First-principles data

compound, symmetry, case, functional, result
AgInGeS₄, #82, -, r²SCAN+rVV10, vibrational entropy S_vib at T = 50 K 39.2 J/(mol K); vibrational entropy S_vib at T = 100 K 91.0 J/(mol K); vibrational entropy S_vib at T = 200 K 174.3 J/(mol K); vibrational entropy S_vib at T = 298 K 234.5 J/(mol K); vibrational entropy S_vib at T = 600 K 350.0 J/(mol K); vibrational entropy S_vib at T = 1000 K 437.5 J/(mol K)
ScPtCu₂, #139, -, DFT (r2SCAN), energy above the convex hull 40 meV per atom; atomisation energy per atom 4.99 eV per atom; density of states at the Fermi level 0.40 per eV per atom; unenhanced Sommerfeld coefficient γ 3.76 mJ/(mol K²); mass per unit volume 10.57 g cm⁻³; DFT+SOC formation energy -0.607 eV per atom
Pd₄Cu, #69, -, PBEsol+DMFT, Sommerfeld constant 22.295 mJ/(mol K²)
Pd4Ni, -, "(001) film, about 9 Å thick ({100} on the underlying cubic axes), with Li for the outermost Pd", PBEsol+DMFT, Sommerfeld constant 26.450 mJ/(mol K²)